Computed values

Ni3B (010) (Pnma)/BN (111)B (F-43m); r2SCAN+rVV10 (remark: this method failed a lab check: work of separation); work of separation: 3.89 J m-2
CuBr (110) (F-43m)/CuGaSe2 (101) (I-42d), fit 2; r2SCAN+rVV10; work of separation: 0.282 J m-2; minimum distance across the interface d_min: 2.34 angstrom; interface dipole barrier: 0.0616 eV